DFT results

Formula & Space group & System & Theory & Result \\
\hline
MgRh4Zn5 & C2/m & - & DFT-r2SCAN & Re(ε) at 633 nm -4.2; ε$_2$ at 633 nm 23 \\
I4/mcm TiSb2(101) on R-3m Ba3V2O8(01-15) & - & - & r²SCAN+rVV10 & minimum distance across the interface d$_{min}$ 1.97 Å; interfacial dipole energy 1.17 eV \\
Sc$_3$Pd$_2$Ag$_3$ & P$\bar{6}$2m, no. 189 & - & DFT-r2SCAN & width of the energy range where the principal components of Re ε differ in sign 0.00 eV; average interband ε₂ between 800 and 2500 nm 35 \\
LaRuSnSi & P21/m & on the lattice of LaRuGeSi & DFT-r2SCAN & average nearest-neighbor distance 2.557 Å; average of the 3 shortest interatomic distances from the Sn site 2.669 Å \\